Calculations on ScCuZn [P-62m, hexagonal] with r2SCAN meta-GGA yield a convex hull distance ΔE_hull of 0.0 meV per atom, an energy of cohesion of 3.47 eV per atom, an electronic DOS g(EF) of 0.64 per eV per atom, a Sommerfeld constant without mass enhancement of 4.50 mJ/(mol K²) and a density ρ of 5.99 g/cm^3.